First-principles data

PtIrO4 (Cmmm) by HSE06 hybrid DFT → computed bandgap energy 0.1 eV
CrMgLiO4 (Cmcm) by r2SCAN+U → NN Cr–O separation 1.66 Å, NN Li–O separation 1.93 Å, NN Mg–O separation 2.09 Å
MgZn2WN4 (I-42m), at 600 K by r2SCAN meta-GGA → intragranular κ_lat along the a axis (grain size 100 nm) 8.4 W/m-K, lattice thermal conductivity along the b axis within a single 100 nm grain 8.4 W/m-K, grain-interior phonon thermal conductivity parallel to c at 100 nm grain size 8.8 W/m-K
titanium trialuminide (I4/mmm), dilute Te solute by r2SCAN meta-GGA (remark: it replaces Al) → ΔH_sol at saturation 1.40 eV, ΔV 7.2 Å³ per solute atom
71SiO2·29B2O3 glass by r2SCAN meta-GGA (remark: a learned potential made the glass) → static dielectric constant ε_0 3.781
BeLiCsBr4 (P2_1/m) by r2SCAN+rVV10 → formation energy relative to the convex hull 18 meV per atom, energy of cohesion 3.35 eV/atom, calculated density 3.90 g/cm^3
CuRuY2 (P4/mmm) by r2SCAN meta-GGA → elastic shear modulus 38.9 GPa, Young's modulus E 102 GPa, Poisson's ratio σ 0.31, calculated density 7.01 g/cm^3, bulk modulus B 89.7 GPa, A_U 0.36
antiferroelectric sodium cyanide (101) surface, CN-terminated, with Na beneath by r2SCAN meta-GGA → surface energy γ 0.2 J/m²
Sc2S (100) surface (P4/nmm), Sc2S-terminated, with Sc2S beneath by r2SCAN meta-GGA → surface energy γ 1.2 J/m²
orthorhombic inverse perovskite Sr3SiO, La_Sr, 4c site at fractional coordinates (0.01, 0.25, 0.06), growth optimized for forming this defect by r2SCAN+rVV10 with HSE06 band edges → charge-state +1 formation energy (E_F at the VB maximum) -0.34 eV, charge-state 0 formation energy (E_F at the VB maximum) 0.35 eV
Mo3Ge2 (I-42m), no spin by r2SCAN meta-GGA → V/N 16 Å³/atom
Al8Mg3Ca (P3m1) by r2SCAN meta-GGA → bare Drude plasma energy 5.43 eV, minimum unscreened plasma energy over polarizations 4.79 eV, first (lowest) plasmon energy 14.00 eV, negative of the ratio of the real to the imaginary part of the permittivity at 633 nm 0.99, opaque-surface solar absorptance α_sol 19 %, luminous transmittance of a 10 nm thick film 14 %